Formula  Symmetry  Functional  Result
orthorhombic Mg4 Ni4 Y3  Immm, #71  r²SCAN  ε$_2$ at 3 eV excluding the intraband (Drude) term 9.2; ε$_2$ at 5 eV excluding the intraband (Drude) term 3.2
KHg2F6  C2/m  r²SCAN+rVV10  ε$_2$ at 3 eV excluding the intraband (Drude) term 0.17; ε$_2$ at 5 eV excluding the intraband (Drude) term 0.54
La2NiIrGe4  Amm2  r²SCAN  ε$_2$ at 3 eV excluding the intraband (Drude) term 11; ε$_2$ at 5 eV excluding the intraband (Drude) term 9.5
orthorhombic Ba1 Ga4 Pd1  Pmma, #51  r²SCAN  ε$_2$ at 3 eV excluding the intraband (Drude) term 14; ε$_2$ at 5 eV excluding the intraband (Drude) term 5.6
tetragonal Ge1 In3 La2 Pt4  P$\bar{4}$m2, #115  r²SCAN  ε$_2$ at 0.5 eV excluding the intraband (Drude) term 92; ε$_2$ at 0.75 eV excluding the intraband (Drude) term 51; ε$_2$ at 1 eV excluding the intraband (Drude) term 34; ε$_2$ at 1.25 eV excluding the intraband (Drude) term 22; ε$_2$ at 1.5 eV excluding the intraband (Drude) term 20; ε$_2$ at 2 eV excluding the intraband (Drude) term 13
orthorhombic In3 Mg1 Sr2  Fmmm, #69  r²SCAN  ε$_2$ at 0.5 eV excluding the intraband (Drude) term 100; ε$_2$ at 0.75 eV excluding the intraband (Drude) term 30; ε$_2$ at 1 eV excluding the intraband (Drude) term 17; ε$_2$ at 1.25 eV excluding the intraband (Drude) term 25; ε$_2$ at 1.5 eV excluding the intraband (Drude) term 26; ε$_2$ at 2 eV excluding the intraband (Drude) term 17
monoclinic Ba1 Mg3 Zn2  C2/m, #12  r²SCAN  ε$_2$ at 0.5 eV excluding the intraband (Drude) term 92; ε$_2$ at 0.75 eV excluding the intraband (Drude) term 53; ε$_2$ at 1 eV excluding the intraband (Drude) term 35; ε$_2$ at 1.25 eV excluding the intraband (Drude) term 22; ε$_2$ at 1.5 eV excluding the intraband (Drude) term 20; ε$_2$ at 2 eV excluding the intraband (Drude) term 16
Pd4Au3Sb2  C2/m  r²SCAN  ε$_2$ at 3 eV excluding the intraband (Drude) term 9.5; ε$_2$ at 5 eV excluding the intraband (Drude) term 7.1
tetragonal C4 Fe4 Gd1 Sr1  P4/mmm, #123  r²SCAN  ε$_2$ at 0.5 eV excluding the intraband (Drude) term 40; ε$_2$ at 0.75 eV excluding the intraband (Drude) term 35; ε$_2$ at 1 eV excluding the intraband (Drude) term 27; ε$_2$ at 1.25 eV excluding the intraband (Drude) term 20; ε$_2$ at 1.5 eV excluding the intraband (Drude) term 20; ε$_2$ at 2 eV excluding the intraband (Drude) term 15
Y2PtN2  I4/mmm  r²SCAN  ε$_2$ at 0.5 eV excluding the intraband (Drude) term 9.1; ε$_2$ at 0.75 eV excluding the intraband (Drude) term 9.8; ε$_2$ at 1 eV excluding the intraband (Drude) term 16; ε$_2$ at 1.25 eV excluding the intraband (Drude) term 39; ε$_2$ at 1.5 eV excluding the intraband (Drude) term 27; ε$_2$ at 2 eV excluding the intraband (Drude) term 8.0
tetragonal Ca1 Ga1 N1 Y2  P4/mmm, #123  r²SCAN  ε$_2$ at 0.5 eV excluding the intraband (Drude) term 23; ε$_2$ at 0.75 eV excluding the intraband (Drude) term 15; ε$_2$ at 1 eV excluding the intraband (Drude) term 13; ε$_2$ at 1.25 eV excluding the intraband (Drude) term 12; ε$_2$ at 1.5 eV excluding the intraband (Drude) term 13; ε$_2$ at 2 eV excluding the intraband (Drude) term 14
trigonal Ga2 Rh3 Zn1  P$\bar{3}$m1, #164  r²SCAN  ε$_2$ at 0.5 eV excluding the intraband (Drude) term 13; ε$_2$ at 0.75 eV excluding the intraband (Drude) term 14; ε$_2$ at 1 eV excluding the intraband (Drude) term 16; ε$_2$ at 1.25 eV excluding the intraband (Drude) term 19; ε$_2$ at 1.5 eV excluding the intraband (Drude) term 20; ε$_2$ at 2 eV excluding the intraband (Drude) term 17